Within r2SCAN meta-GGA, GaY2P (No. 63) is found to have an ε′(633 nm) of 9.3 and an imaginary dielectric function ε_2(633 nm) of 13.
Within r2SCAN meta-GGA, Bi2Pd3S2 (No. 199) is found to have an ε′(633 nm) of -0.41 and an imaginary dielectric function ε_2(633 nm) of 17.
Within r2SCAN meta-GGA, Pd2ScCaAs2 (No. 194) is found to have an ε′(633 nm) of 8.4 and an imaginary dielectric function ε_2(633 nm) of 9.7.
Cr3Hf2Si (No. 194) was studied in r2SCAN meta-GGA, where its ε′(633 nm) equals 0.28 and its imaginary dielectric function ε_2(633 nm) equals 29.